Sr3SbBr3 in Pm-3m by AMSET without the carriers' screening of phonons (r²SCAN's bands fitted to HSE06's, with spin-orbit coupling) -> share of polar phonons in the pure crystal's scattering of holes at 600 K 99 %, ratio of the best axis's peak power factor with holes at 600 K by AMSET to the worst axis's at that doping 1.0, peak power factor with holes at 600 K by AMSET along the best axis 2.9 μW/(cm K²), conductivity with 10¹⁹ holes per cm³ at 600 K by AMSET 14 S/cm, mobility with 10¹⁹ holes per cm³ at 600 K by AMSET 9 cm²/(V s)
KAlH2 in Cmcm by AMSET without the carriers' screening of phonons (r²SCAN's bands fitted to HSE06's, with spin-orbit coupling) -> share of polar phonons in the pure crystal's scattering of holes at 600 K 78 %, ratio of the best axis's peak power factor with holes at 600 K by AMSET to the worst axis's at that doping 1000, peak power factor with holes at 600 K by AMSET along the best axis 43.2 μW/(cm K²), conductivity with 10¹⁹ holes per cm³ at 600 K by AMSET 14 S/cm, mobility with 10¹⁹ holes per cm³ at 600 K by AMSET 9 cm²/(V s)
CdAl4Sb4S in R3m by AMSET without the carriers' screening of phonons (r²SCAN's bands fitted to HSE06's, with spin-orbit coupling) -> share of polar phonons in the pure crystal's scattering of holes at 600 K 89 %, ratio of the best axis's peak power factor with holes at 600 K by AMSET to the worst axis's at that doping 17.4, peak power factor with holes at 600 K by AMSET along the best axis 9.4 μW/(cm K²), conductivity with 10¹⁹ holes per cm³ at 600 K by AMSET 82 S/cm, mobility with 10¹⁹ holes per cm³ at 600 K by AMSET 51 cm²/(V s)
Cd2ZnTe3 in Cc, temperature: 600, bands: hse06, carriers: holes, doping: 19 by AMSET without the carriers' screening of phonons (r²SCAN's bands fitted to HSE06's, without spin-orbit coupling) -> share of polar phonons in the pure crystal's scattering of holes at 600 K 90 %, rate at which polar phonons scatter holes in the pure crystal at 600 K 132.9 per ps, conductivity with 10¹⁹ holes per cm³ at 600 K by AMSET 28 S/cm, Seebeck coefficient with 10¹⁹ holes per cm³ at 600 K by AMSET 457 μV/K
Ag2GaBS4 in I-4 by AMSET without the carriers' screening of phonons (r²SCAN's bands fitted to HSE06's, with spin-orbit coupling) -> share of polar phonons in the pure crystal's scattering of holes at 600 K 87 %, ratio of the best axis's peak power factor with holes at 600 K by AMSET to the worst axis's at that doping 4.0, peak power factor with holes at 600 K by AMSET along the best axis 17.2 μW/(cm K²), conductivity with 10¹⁹ holes per cm³ at 600 K by AMSET 8 S/cm, mobility with 10¹⁹ holes per cm³ at 600 K by AMSET 5 cm²/(V s)
Bi2TeS2 in R3m by AMSET without the carriers' screening of phonons (r²SCAN's bands fitted to HSE06's, with spin-orbit coupling) -> share of polar phonons in the pure crystal's scattering of holes at 600 K 92 %, ratio of the best axis's peak power factor with holes at 600 K by AMSET to the worst axis's at that doping 1.6, peak power factor with holes at 600 K by AMSET along the best axis 12.4 μW/(cm K²), conductivity with 10¹⁹ holes per cm³ at 600 K by AMSET 17 S/cm, mobility with 10¹⁹ holes per cm³ at 600 K by AMSET 10 cm²/(V s)